DFT results

r²SCAN+rVV10 gives Sn5GeTe7 (space group C2/m) a volume per atom of 31.6 Å³/atom. r2SCAN meta-GGA predicts that CrGeO4 (space group I41md) has a phonon mean-free-path at a normalised accumulated thermal conductivity of 0.5 at 300 K (Peierls–Boltzmann equation, r²SCAN) of 66.1 nm, a four-phonon contribution to the total scattering rate of heat-carrying phonons at 300 K (BTE, r2SCAN) of 2.2 % and a r2SCAN isotope effect P = (κ_pure − κ_nat)/κ_nat on the lattice thermal conductivity at 300 K of 2.47 %. r2SCAN meta-GGA gives Ga3AuNa (space group I4mm) a density of states at the Fermi level with spin-orbit coupling of 0.37 per eV per atom. r²SCAN with spin–orbit coupling predicts that HfCo2Ge (space group Fm-3m) has a Co orbital moment for magnetization along the a axis of 0.046 μB and a Hf orbital moment for magnetization along the a axis of -0.009 μB. r2SCAN meta-GGA gives In4SbBi3 (space group P-43m) a lowest optical phonon frequency at Γ (imaginary shown as negative) of 25.57 cm^-1. r²SCAN+rVV10 with HSE06 band edges predicts that cubic AlP (111)B grown on rhombohedral CdCl2 (0001), lattice match 2 has a valence-band edge of AlP above that of CdCl2 of 4.02 eV and a conduction-band edge of AlP above that of CdCl2 of 1.42 eV. r2SCAN meta-GGA gives RuFeVTi (space group P4mm) a ħω_p of 4.00 eV, a square root of the mean-square Fermi velocity of 3.51 ×10⁵ m/s, a bulk resistivity × electron mean free path of 11.5 ×10⁻¹⁶ Ω m², a smallest intraband plasma frequency of 3.99 eV, a largest principal value of ωp of 4.02 eV and a ρ0λ along the best axis of 10.8 ×10⁻¹⁶ Ω m². r²SCAN+rVV10 predicts that CsMgBr3 (space group P63/mmc) has an in-plane (ab) hole effective mass of 1.4 mₑ and an effective mass of holes in the c direction of 2.1 mₑ. HSE06 hybrid DFT gives CoBaCsF6 (space group Imma) a calculated bandgap energy of 4.03 eV. r2SCAN meta-GGA predicts that CuBS2 (space group P21) has a mh* (harmonic average over directions) of 1.430 mₑ. r2SCAN meta-GGA gives Hg2Cs3F7 (space group I4/mmm) an energy above the convex hull of 0.0 meV/atom, a crystal binding energy relative to isolated atoms of 3.08 eV atom⁻¹, a ρ of 6.15 g cm⁻³ and a formation energy E_f calculated with spin–orbit coupling (SOC) of -2.315 eV atom⁻¹. HSE06 hybrid DFT gives BeCd4Te5(210) (space group I-4) (Te termination above Cd4BeTe3, from the bulk band edges) a surface ionization energy of 5.73 eV. SOGGA gives InZnAuSe3 (space group Cm) an E_form of -0.33 eV atom⁻¹. r2SCAN meta-GGA gives Sn2MoHfS8 (space group C2/m) (biaxial ε∥ = -0.8%, (001) plane) a calculated bandgap energy of 0.00 eV. RPA@r²SCAN gives MoV3C4 (space group I4/mmm) an E_form of -0.34 eV atom⁻¹. r2SCAN meta-GGA gives low-temperature phase manganese bismuth (space group P63/mmc) a ρ of 9.01 g cm⁻³, a signed distance to the hull of all other phases (positive above) of -45 meV/atom, a crystal binding energy relative to isolated atoms of 2.80 eV atom⁻¹ and a total density of states (TDOS) at EF of 0.38 per eV per atom. Measurements on it find a density of 8.8 g/cm³ (hexagonal). r²SCAN+rVV10 gives C12H11Cl2MnN5O (space group Cc) a VB effective density of states at 300 K of 9.3e+20 cm^-3, an energy separation to the next valence band of the same spin of 0.00 eV and a depth of the opposite-spin valence-band top below the VBM of 1.33 eV. r2SCAN meta-GGA gives BaLaAlTiO6 (space group F-43m) a ρ of 6.28 g cm⁻³, a signed distance to the hull of all other phases (positive above) of 54 meV/atom and a crystal binding energy relative to isolated atoms of 6.59 eV atom⁻¹. r²SCAN with HSE06 band edges predicts that the S_i defect in Hf2N2S (space group Immm) (in the growth limit that most favours this defect) (remark: further charges may be stable) has a defect formation energy at mid-gap of 1.65 eV. r2SCAN meta-GGA predicts that Zn3BeSe4 (space group I-42m) (remark: signs depend on the cell's orientation) has a second-order nonlinear coefficient d14 of -15.4 pm/V. r²SCAN+U+rVV10 gives InMnK2Br6 (space group P-1) a volume per atom of 31.1 Å³/atom. r²SCAN+rVV10 shifted to the HSE06 gap gives MgCa2BaSe4 (space group Cmcm) a refractive index na at 589 nm of 2.35, an index of refraction along b at a wavelength of 589 nm of 2.35 and a c-axis refractive index at 589 nm of 2.33. the study of adsorption in HSE06+D4 (starting from r²SCAN's structures) predicts that CuY3Ge3(001) (space group Imm2) has a ΔE_ads of O (HSE06-D4) of -1.488 eV. HSE06 hybrid DFT predicts that Si0.82Ta0.18OxNy glass (N/(N+O) = 0.36) (remark: a learned potential made the glass) has a calculated band gap including tail states of 3.120 eV.